First-principles data

Calculations on orthorhombic Ca4F5N in Immm with r²SCAN (remark: without LO-TO splitting) yield a maximum zone-center phonon frequency (no LO-TO splitting) of 501 cm-1.
With HSE, we obtain for hexagonal AgLaO2 in P63/mmc a calculated minimum direct energy gap of 4.30 eV and a calculated fundamental gap including spin–orbit effects of 4.16 eV.
With r2SCAN+U, we obtain for Ni17Rh2O20 in P-1 an energy change from FM to the most stable non-FM ordering of -90 meV per magnetic atom.
Calculations on orthorhombic B3Be4CsO9 in Pnma (at a temperature of 600 K) with r²SCAN yield a wavenumber below which modes carry 50% of the heat in a polycrystal with 100 nm grains of 168 cm-1 and a wavenumber below which modes carry 90% of the heat in a polycrystal with 100 nm grains of 552 cm-1.
With DFT-LDA, we obtain for L10 PtV (+4.5% (100) biaxial strain) a density of states N(E) averaged over approximately EF ± 0.2 eV of 0.796 states/eV per atom, a ⟨vF⟩ of 4.254 10⁵ m/s, a total energy per atom referenced to zero strain of 100.6 meV atom⁻¹ and a direction-averaged in-plane stress σip (positive for tension) of 24.31 GPa.
With r2SCAN with HSE06 band edges, we obtain for Ba on K's site in K3VO3S in P21/m (site 2e at 0.26 0.25 0.5) (remark: further charges may be stable) a zero-phonon line energy E_ZPL for capture of a hole by the defect with charge 0 of 3.39 eV, a Franck-Condon shift dFC for capture of a hole by a center of charge 0 of 0.44 eV, an average phonon energy for hole capture in charge state 0 of 72 meV, a lower limit of the Huang-Rhys parameter for hole capture at q = 0 of 6.1, a classical activation barrier to radiationless hole capture at a centre of charge 0 of 4.97 eV and a PL peak position for radiative hole capture by the 0 charge state of 2.95 eV.
With r²SCAN, we obtain for GdScS3 in Pnma (at 600 K) a wavenumber below which modes carry 50% of the heat in a polycrystal with 100 nm grains of 60 cm-1 and a wavenumber below which modes carry 90% of the heat in a polycrystal with 100 nm grains of 253 cm-1.
With r²SCAN, we obtain for tetragonal AgAsRhSr in P4/nmm a NN Rh–As separation of 2.46 Å, a shortest Ag–Ag bond length of 2.83 Å and a NN Sr–As separation of 3.17 Å.
With r²SCAN, we obtain for hexagonal GaMgPr in P-62m an elastic tensor component C11 of 101 GPa, an elastic tensor component C12 of 29.5 GPa, an elastic tensor component C13 of 39.1 GPa, an elastic tensor component C33 of 100 GPa and an elastic tensor component C44 of 57.5 GPa.
With r²SCAN, we obtain for NpNiAsN in P4/nmm an average net Bader charge per Np atom of 2.02 e, an average net Bader charge per Ni atom of 0.02 e, an average net Bader charge per As atom of -0.59 e and an average net Bader charge per N atom of -1.45 e.
With HSE03, we obtain for the (101) facet of tetragonal PbSe2Sn in P4/nmm (d_slab = 8.0 Å) a calculated direct band gap of 1.148 eV.
Calculations on tetragonal In8Sr2Zn in P4/mmm with r²SCAN yield a width of the hyperbolic region of 0.00 eV and an interband ε2 averaged over 800–2500 nm of 68.
Calculations on GeSnS2Se2 in Pm with HSE yield a calculated direct band gap of 1.137 eV.
Calculations on orthorhombic Ag2MnSnTe4 in Pmn21 with r2SCAN+rVV10 yield a formation energy relative to the convex hull of 42 meV atom⁻¹, a cohesive energy of 3.14 eV/atom, a mass per unit volume of 5.78 g/cm³ and a formation energy with SOC of -0.219 eV/atom.
With r2SCAN+rVV10, we obtain for tetragonal BaLa5Se8 in I-4 a DOS at the Fermi level of 0.65 per eV per atom.
With r²SCAN, we obtain for Ba2ZnRhO6 in Fm-3m an average on-site force constant of Ba of 106 N/m, an average on-site force constant of Zn of 101 N/m, an average on-site force constant of Rh of 548 N/m and an average on-site force constant of O of 142 N/m.